First-principles data

## CuBe2GaTe4 in I-42m
HSE06+D3 results
cell volume V: 378.9 Å³
number of atoms in the cell: 16
volume per atom: 23.68 Å³

## VPd2Ag in P4/mmm
MACE-MPA-0 (machine-learned potential) results
volume of the conventional unit cell: 62.20 Å³
number of atoms in the cell: 4

## GeSi8C in R3m
PET-OMat-S (machine-learned potential) results
unit cell volume (hexagonal axes): 559.0 Å³
number of formula units Z: 3

## Na2GeS3 in P-1
r2SCAN+rVV10 results
unit-cell volume (Z = 2): 266.0 Å³
volume per atom: 22.17 Å³

## Ti4Mo3 in C2/m
EAM (force field) results
cell volume: 234.6 Å³
number of formula units Z: 2
volume per atom: 16.76 Å³

## Cu2AuIn2 in P3m1
DFT (LDA) results
unit cell volume: 85.83 Å³
number of atoms in the cell: 5

## WMoTe4 in R3m
rVV10 results
cell volume (hexagonal axes): 480.7 Å³
number of formula units Z: 3

## FeScMoO4 in Imma
r2SCAN+U results
unit cell volume (Z = 4): 340.2 Å³
volume per atom: 12.15 Å³

## ZnFeO2 in P4/mmm
DFT (LDA) results
unit-cell volume: 38.00 Å³
number of formula units Z: 1

## InPuBr4 in C2/c
r2SCAN+U results
volume of the conventional unit cell (Z = 4): 901.2 Å³
volume per atom: 37.55 Å³

## Hg4Zn2SeTe5 in Cm
DFT-HSE06 results
cell volume (24 atoms): 770.1 Å³
volume per atom: 32.09 Å³

## HfZrSe4 in R-3m
PET-OMat-S (machine-learned potential) results
unit cell volume (hexagonal axes, 18 atoms): 400.9 Å³

## LuBiO4 in P4/nbm
DFT-HSE06 results
unit cell volume: 151.3 Å³
number of formula units Z: 2

## ScZrIn in Cmcm
DFT-r2SCAN results
remark: doubtful: a missing or small moment may come from starting with too little spin, or none
volume of the conventional unit cell (12 atoms): 270.4 Å³

## bismuth scandate in Pcca
SevenNet-l3i5 (machine-learned potential) results
unit cell volume: 310.2 Å³
number of formula units Z: 4
volume per atom: 15.51 Å³

## Pd8AuIn2 in C2/m
DFT-PBEsol results
conventional cell volume: 343.1 Å³
number of atoms in the cell: 22

## FePdNi2N in P4/mmm
MACE-MPA-0 (machine-learned potential) results
unit cell volume: 55.08 Å³
number of atoms in the cell: 5

## ZrMoNi6 in Pmm2
DFT-PBE results
unit cell volume (8 atoms): 100.2 Å³

## InGa3P3Bi in R3m
GFN1-xTB (tight binding) results
cell volume V (hexagonal axes, 24 atoms): 640.5 Å³

## NdAuSn in F-43m
DFT-PBE results
volume of the conventional unit cell (12 atoms): 326.9 Å³
volume per atom: 27.24 Å³

## Hf4CO in I41md
r2SCAN+rVV10 results
conventional cell volume: 374.8 Å³
number of formula units Z: 4

## Ba2Y2AgAuSe2Te4 in Amm2
PET-OMAD-S (machine-learned potential) results
cell volume: 694.0 Å³
number of formula units Z: 2

## Cu2Ge4SbAs5 in Cm
DFT-PBEsol results
unit cell volume: 547.1 Å³
number of formula units Z: 2
volume per atom: 22.80 Å³

## Ta4PtNi in P4/mcc
DFT-r2SCAN results
unit cell volume (12 atoms): 198.4 Å³